DFT results

BaMgAg2Si in I-4m2, on the lattice of BaMgAg2Al
functional: PET-MAD-S 1.6 (machine-learned potential)
lowest zone-centre optic mode frequency (negative when imaginary): 62.06 1/cm

Sn$_4$CuPt$_3$Ba$_2$ in P$\bar{4}$m2, tetragonal
functional: DFT-r2SCAN
interband contribution to ε$_2$ at 0.5 eV: 59
interband contribution to ε$_2$ at 0.75 eV: 40
interband contribution to ε$_2$ at 1 eV: 28
interband contribution to ε$_2$ at 1.25 eV: 22
interband contribution to ε$_2$ at 1.5 eV: 21
interband contribution to ε$_2$ at 2 eV: 15

NpH3F9 in Cc
functional: r2SCAN+rVV10
distance to the convex hull: 28 meV/atom
cohesive energy (E$_{coh}$): 4.06 eV atom⁻¹
crystallographic density D$_x$: 3.72 g/cm^3
formation energy E$_f$ calculated with spin–orbit coupling (SOC): -2.551 eV atom⁻¹

ScTiSb in I4/mmm, 121Sb Mössbauer spectrum
functional: DFT-r2SCAN
Sb IS vs. InSb: 2.17 mm/s
Sb quadrupole coupling constant: -0.51 mm/s
zz component of the Sb electric-field-gradient tensor in its principal axis system: 1.16 ×10²¹ V/m²
(V$_{xx}$ − V$_{yy}$)/V$_{zz}$ at the Sb site: 0.89

SnAuMgSc in Pmmm, orthorhombic
functional: DFT-r2SCAN
calculated band gap with SOC: 0.00 eV

ordered Ga$_{0.75}$Al$_{0.25}$Sb in P$\bar{4}$3m, cubic, Sb-on-Al antisite (Sb$_{\mathrm{Al}}$)
functional: r2SCAN+rVV10 with HSE06 band edges
number of unpaired electrons (q = +2): 0.00
number of unpaired electrons (q = +1): 1
number of unpaired electrons (q = 0): 0.00

Sr$_3$P$_6$O$_6$N$_8$ in P$\bar{3}$, trigonal, F-on-O substitution (F$_{\mathrm{O}}$)
functional: DFT-HSE06
remark: further charges may be stable
E(+1/-1) - E$_{VBM}$: 3.09 eV
E$_{CBM}$ - E(+1/-1): 2.92 eV

Al$_3$Pd$_2$IrSc$_3$ in P$\bar{6}$2m, hexagonal
functional: DFT-r2SCAN
zz component of the Sc electric-field-gradient tensor in its principal axis system: -1.17 ×10²¹ V/m²
(V$_{xx}$ − V$_{yy}$)/V$_{zz}$ at the Sc site: 0.21
magnitude of the Sc quadrupole coupling constant: 6.22 MHz
highest nuclear quadrupole resonance frequency of scandium: 1.33 MHz
zz component of the Pd electric-field-gradient tensor in its principal axis system: 4.20 ×10²¹ V/m²
(V$_{xx}$ − V$_{yy}$)/V$_{zz}$ at the Pd site: 0.00

Zn2GeSiAs4 in I-4, carriers: electrons
functional: PBEsol, with HSE06's band energies
relative contribution of acoustic phonons to the resistivity for conduction electrons, to the nearest 5 per cent: 5 %
HSE06 electron DOS effective mass: 0.32 m₀

Mg2Zn3Ga3 in Pmmm
functional: DFT-r2SCAN
interband contribution to ε$_2$ at 3 eV: 7.2
interband contribution to ε$_2$ at 5 eV: 1.9

HfPbS$_3$ in Pnma, orthorhombic
functional: DFT-r2SCAN
electronic contribution to the dielectric constant: 7.60
ionic part of the relative permittivity: 16.4
index of refraction (n): 2.76
birefringence Δn: 0.272
electronic zero-frequency reflectivity R(0): 0.219
electronic polarizability α$_e$: 19.9 Å³ per formula unit

Sr3Pd2Sb3 in Cmcm
functional: r2SCAN+rVV10
ω$_p$: 2.55 eV
root-mean-square Fermi velocity: 4.99 ×10⁵ m/s
product of resistivity and mean free path: 39.8 ×10⁻¹⁶ Ω m²
lowest free-carrier plasma energy: 2.04 eV
maximum Drude plasma frequency: 3.12 eV
resistivity scaling figure of merit ρλ for the best axis: 28.2 ×10⁻¹⁶ Ω m²

amorphous Ta0.6Y0.4O2.1 on monolayer MoTe2
functional: r2SCAN with hybrid band edges
remark: a learned potential made the glass; this method failed its lab check
conduction-band offset ΔE$_c$ (Ta$_{0.6}$Y$_{0.4}$O$_{2.1}$ relative to MoTe$_2$): 1.229 eV
valence-band offset ΔE$_v$ (hole barrier): 3.156 eV

Ir$_5$Nb$_4$Sb$_5$ in I$\bar{4}$, tetragonal
functional: DFT-r2SCAN
bulk modulus: 167 GPa

LiZrHf$_2$N in P4/mmm, tetragonal
functional: DFT-HSE06
calculated energy gap: 0.00 eV

La on GaP(001)
functional: DFT-r2SCAN
interfacial energy: -3.21 J m⁻²

Ag$_2$GeSTe$_2$ (100) surface in Cmc2$_1$, orthorhombic, 13.0 Å thick
functional: DFT-HSE06
calculated energy gap: 1.19 eV

SnYO2N in P6_3cm
functional: DFT-r2SCAN
mean Bader basin volume V$_{Bader}$ of Y: 12.3 Å3
mean Bader basin volume V$_{Bader}$ of Sn: 12.5 Å3
mean Bader basin volume V$_{Bader}$ of O: 14.3 Å3
mean Bader basin volume V$_{Bader}$ of N: 15.2 Å3

ZrRhCuIn, (110) film, about 9 Å thick
functional: DFT-r2SCAN
electronic DOS in a window of about ±0.2 eV centered on the Fermi energy: 0.636 states/eV per atom

ZrHfY$_2$P$_4$ in P2/m, monoclinic
functional: DFT-r2SCAN
CIELAB lightness L*: 64
colour parameter a*: -1
b* value: -7
C*: 8

MnBa$_3$Sb$_2$O$_6$ in P$\bar{3}$m1, trigonal
functional: r2SCAN+U
ΔH$_f$: -2.24 eV atom⁻¹

Al$_2$CuRh$_4$Fe in P4/mmm, tetragonal
functional: r2SCAN with spin–orbit coupling
orbital moment per Cu atom (M ∥ c): 0.000 μB
orbital moment per Cu atom (M ∥ a): -0.003 μB

Be$_2$Si$_2$AsP$_3$ in C2, monoclinic, n-type conduction
functional: r2SCAN with spin–orbit coupling
maximum S²σ/τ at 300 K for abs(S) ≥ 100 μV/K: 5.4 ×10¹⁰ W/(m K² s)
maximum S²σ/τ at 600 K for abs(S) ≥ 100 μV/K: 25 ×10¹⁰ W/(m K² s)

Cd$_3$Au$_4$Mn in I4/mmm, tetragonal, constrained to the MnAu$_4$Zn$_3$ lattice
functional: DFT-PBEsol
electronic DOS in a window of about ±0.2 eV centered on the Fermi energy: 0.277 states/eV per atom
DOS spin polarization near E$_F$: -7.37 %
largest local magnetic moment (spin contribution): 3.655 μB
MCA energy (positive for easy-axis anisotropy): -0.251 meV/atom
MCA energy density (+ easy axis, − easy plane): -2.619 MJ/m³
local orbital moment on the most magnetic species: -0.024 μB